DFT results

Task: estimate the r2SCAN+rVV10 with HSE06 band edges result for a film of PbFCl-type lanthanum fluorosulfide (001) on α-SrBr<sub>2</sub>(001).
Answer: valence offset (film less substrate) 0.49 eV and conduction offset (film less substrate) -2.67 eV

Q: What does r2SCAN+rVV10 give for non-crystalline 84TiO<sub>2</sub>·16TeO<sub>2</sub> (remark: a learned potential made the glass)?
A: The mean Born charge (O) is -2.60 e, the mean Born charge (Te) is 4.65 e and the mean Born charge (Ti) is 5.30 e.